formula  space group  theory  remark  result
V4Ru5Si  P4/mmm  r2SCAN  -  ratio of absorption cross-section to particle volume for a small sphere suspended in water at wavelengths of 400 to 700 nm 7.2 μm²/μm³; ratio of absorption cross-section to particle volume for a small sphere suspended in water at wavelengths of 700 to 1350 nm 4.0 μm²/μm³
Ba<sub>2</sub>InGaS<sub>5</sub>  Cmc2<sub>1</sub>  r2SCAN+rVV10 and r2SCAN  -  Fröhlich α (electrons) 2.27; polaron binding energy for electrons 63 meV; effective mass of the electron polaron 0.98 m₀; Frohlich coupling strength for holes 2.89; polaron binding energy for holes 82 meV; m<sub>pol</sub> (holes) 2.3 m₀
La<sub>4</sub>AuIn  P2<sub>1</sub>/m  r2SCAN  -  lightness (L*) 83; CIELAB red-green coordinate a* -1; yellowness (b*) 5; C* value in CIELAB color space 5
CoPt<sub>2</sub>Zn  P4/mmm  r2SCAN + SOC  -  Co orbital moment for magnetization along the c axis 0.096 μB; Pt orbital moment for magnetization along the c axis 0.037 μB; Co orbital moment for magnetization along [110] 0.036 μB; Pt orbital moment for magnetization along [110] 0.040 μB
MgSe  R3m  r2SCAN+rVV10 and r2SCAN  signs depend on the cell's orientation  piezoelectric stress coefficient e<sub>15</sub> -0.15 C/m²; piezoelectric stress coefficient e<sub>22</sub> 0.07 C/m²; piezoelectric stress coefficient e<sub>31</sub> -0.18 C/m²; piezoelectric stress coefficient e<sub>33</sub> 0.40 C/m²
CdPaI<sub>2</sub>F<sub>6</sub>  Cmmm  r2SCAN+rVV10  -  ħω_p 3.11 eV; Fermi-surface rms average of v<sub>F</sub> 13.8 ×10⁵ m/s; product of resistivity and mean free path 69.9 ×10⁻¹⁶ Ω m²; minimum unscreened plasma frequency 0.01 eV; maximum plasma frequency 5.39 eV; resistivity × MFP along the best axis 23.3 ×10⁻¹⁶ Ω m²
YRhGa6  P4/mmm  r2SCAN  -  absorptive part of the interband relative permittivity at 0.5 eV 64; absorptive part of the interband relative permittivity at 0.75 eV 52; absorptive part of the interband relative permittivity at 1 eV 37; absorptive part of the interband relative permittivity at 1.25 eV 25; absorptive part of the interband relative permittivity at 1.5 eV 24; absorptive part of the interband relative permittivity at 2 eV 25
Ce<sub>2</sub>VO<sub>2</sub>Se<sub>2</sub>  C2/m  r2SCAN  -  electron DOS mass m<sub>de</sub> 4.5 m₀; N<sub>C</sub> (300 K) 2.4e+20 cm^-3; splitting between the lowest CB and the next like-spin CB 0.06 eV; absolute energy difference between the majority- and minority-spin conduction band edges 0.08 eV; effective mass of a hole (m*<sub>h</sub>) 49 m₀; density of states effective mass of holes 20 m₀
Cu<sub>4</sub>Au<sub>3</sub>  I4/mmm  r2SCAN  -  absorptive part of the interband relative permittivity at 0.5 eV 60; absorptive part of the interband relative permittivity at 0.75 eV 22; absorptive part of the interband relative permittivity at 1 eV 16; absorptive part of the interband relative permittivity at 1.25 eV 8.0; absorptive part of the interband relative permittivity at 1.5 eV 4.8; absorptive part of the interband relative permittivity at 2 eV 7.0
HfTaBiZrO<sub>x</sub> glass (Hf:Ta:Bi:Zr = 32:27:24:17)  -  r2SCAN with HSE06's shift  a learned potential made the glass  calculated Tauc band gap 4.310 eV; n at 633 nm 2.179
BeSeO<sub>3</sub>·H<sub>2</sub>O  P2<sub>1</sub>2<sub>1</sub>2<sub>1</sub>  r2SCAN  -  √⟨u_a²⟩ of Be at 298 K 0.113 angstrom; √⟨u_b²⟩ of Be at 298 K 0.093 angstrom; square root of the c-axis mean-square displacement (MSD) of Be at 298 K 0.093 angstrom; √⟨u_a²⟩ of H at 298 K 0.171 angstrom; √⟨u_b²⟩ of H at 298 K 0.144 angstrom; square root of the c-axis mean-square displacement (MSD) of H at 298 K 0.165 angstrom
W2VTe4Se2  P3m1  r2SCAN+rVV10  -  largest atomic spin magnetic moment 1.268 μB